TiMnFe4 (F-43m, no. 216) / DFT (r2SCAN) / density 7.01 g/cm³ / energy above competing phases -8 meV/atom / cohesive energy 4.55 eV/atom / states at Fermi level 0.43 per eV per atom
HgGe6SiSbAs (Imm2, no. 44) / DFT (r2SCAN) / density 5.79 g/cm³ / energy above competing phases 82 meV/atom / cohesive energy 3.32 eV/atom / states at Fermi level 0.11 per eV per atom
amorphous 58.8TiO2-17.6Nb2O5-23.5GeO2 (mol%) / r2SCAN+rVV10 (remark: a learned potential made the glass) / density 4.047 g/cm³ / Young's modulus 81.300 GPa / mean coordination of the cations 5.182 / mean bond length 1.903 Å / formation energy -2.832 eV/atom
TaAlGe (Fdd2, no. 43) / DFT (r2SCAN) / density 9.68 g/cm³ / energy above competing phases 17 meV/atom / cohesive energy 5.44 eV/atom / states at Fermi level 0.28 per eV per atom
TiO2-II (Pbcn) / DFT (r2SCAN) / density 4.33 g/cm³ / energy above competing phases 8 meV/atom / cohesive energy 6.77 eV/atom [experiment: density 4.39 g/cm³ (srilankite); TiO2 (rutile, P42/mnm): cohesive energy 6.5805 eV per atom (0 K)]
CaLaNi (Cmcm, no. 63) / DFT (r2SCAN) / density 4.46 g/cm³ / energy above competing phases 1 meV/atom / cohesive energy 3.73 eV/atom / states at Fermi level 0.85 per eV per atom
ordered PbSb0.25P0.75 (P-3, no. 147) / r2SCAN+rVV10 / density 7.08 g/cm³ / energy above competing phases 3 meV/atom / cohesive energy 3.27 eV/atom
Sc2Sn3N4 (P-3m1, no. 164) / r2SCAN+rVV10 / density 5.91 g/cm³ / energy above competing phases 330 meV/atom / cohesive energy 4.91 eV/atom
Cu2Mg2O3 (P222) / DFT (r2SCAN) / density 4.89 g/cm³ / energy above competing phases 55 meV/atom / cohesive energy 4.68 eV/atom
GdCuSb2 (P4/nmm, no. 129) / r2SCAN+rVV10 / density 8.47 g/cm³ / energy above competing phases -8 meV/atom / cohesive energy 4.22 eV/atom / states at Fermi level 0.34 per eV per atom
C1b MgAgAs, ISPIN = 1 / DFT (r2SCAN) / density 5.54 g/cm³ / cohesive energy 2.87 eV/atom / states at Fermi level 0.002 per eV per atom
Cs5BiO (Immm) / r2SCAN+rVV10 / density 4.93 g/cm³
amorphous 57SiO2-43MgO (mol%) / r2SCAN+rVV10 (remark: a learned potential made the glass) / density 2.67 g/cm³
Pr2PdAs2 (P63/mmc, no. 194) / DFT (r2SCAN) / density 7.30 g/cm³ / energy above competing phases -1 meV/atom / states at Fermi level 0.24 per eV per atom
LuMn6Ge6 (P6/mmm, no. 191) / DFT (r2SCAN) / density 8.37 g/cm³ / energy above competing phases 3 meV/atom / cohesive energy 3.90 eV/atom / states at Fermi level 0.24 per eV per atom
Cu2RhO2F (P21/m) / r2SCAN+U / density 6.32 g/cm³ / energy above competing phases 50 meV/atom
La2Co2Al (Immm, no. 71) / DFT (r2SCAN) / density 6.813 g/cm³ / mean distance to the nearest neighbour 2.644 Å / lattice constant a 4.218 Å / lattice constant b 5.779 Å / lattice constant c 8.452 Å / mean distance from the Co site to its 10 nearest neighbours 2.896 Å
a-Fe73B17Y10 / DFT (r2SCAN) (remark: a learned potential made the glass) / density 6.818 g/cm³ / formation energy 0.034 eV/atom
La3SbTe2 (Immm, no. 71) / r2SCAN+rVV10 / density 6.43 g/cm³ / energy above competing phases -2 meV/atom / cohesive energy 5.16 eV/atom / states at Fermi level 0.53 per eV per atom
LiVF6 (C2/m, no. 12) / DFT (r2SCAN) / density 2.82 g/cm³
Mo5Si3Te3Se7S6 (Pm, no. 6) / r2SCAN+rVV10 / density 4.63 g/cm³ / energy above competing phases 37 meV/atom / cohesive energy 4.36 eV/atom
a-Si0.95Sr0.05O0.093N1.238 / r2SCAN+rVV10 (remark: a learned potential made the glass) / density 3.096 g/cm³ / Young's modulus 232.386 GPa / mean coordination of the cations 4.143 / mean bond length 1.816 Å / formation energy -1.217 eV/atom
YGaF6 (R-3, no. 148) / r2SCAN+rVV10 / density 4.15 g/cm³ / energy above competing phases 61 meV/atom / cohesive energy 5.27 eV/atom
Ge3Sn2Se2Te3 (C2/m) / DFT-PBEsol / density 6.350 g/cm³ / mean distance to the nearest neighbour 2.866 Å / lattice constant a 13.88 Å / lattice constant b 4.197 Å / lattice constant c 10.29 Å / β of the conventional cell 119.6 °
amorphous 85SiO2-15SrO (mol%) / r2SCAN+rVV10 (remark: a learned potential made the glass) / density 2.667 g/cm³ / Young's modulus 63.145 GPa / mean coordination of the cations 4.387 / mean bond length 1.848 Å / formation energy -3.037 eV/atom
amorphous 76SiO2-24SrO (mol%) / r2SCAN+rVV10 (remark: a learned potential made the glass) / density 2.91 g/cm³
CsLiMg3Co8Si16O40F8 (C2, no. 5) / r2SCAN+U+rVV10 / density 3.26 g/cm³ / energy above competing phases 9 meV/atom
MnNi4Al3 (Im-3m) / DFT (r2SCAN) / density 6.48 g/cm³ / energy above competing phases 24 meV/atom / cohesive energy 4.64 eV/atom / states at Fermi level 0.37 per eV per atom
LiBaAl3N4 (I4/m, no. 87) / DFT (r2SCAN) / density 4.30 g/cm³ / energy above competing phases 39 meV/atom / cohesive energy 5.01 eV/atom
Pt2CuSi (P4/mmm, no. 123) / DFT (r2SCAN) / density 14.58 g/cm³ / mean distance to the nearest neighbour 2.574 Å / lattice constant a 2.858 Å / lattice constant c 6.715 Å / mean distance from the Pt site to its 13 nearest neighbours 2.729 Å
nickel bismuthide (Cmcm, no. 63) / DFT (LDA) / density 12.54 g/cm³ / energy above competing phases 83 meV/atom / states at Fermi level 0.59 per eV per atom
Hg2SSe (P-4m2) / DFT (r2SCAN) / density 7.660 g/cm³ / mean distance to the nearest neighbour 2.611 Å / lattice constant a 4.284 Å / lattice constant c 12.10 Å / mean distance from the Hg site to its 4 nearest neighbours 2.623 Å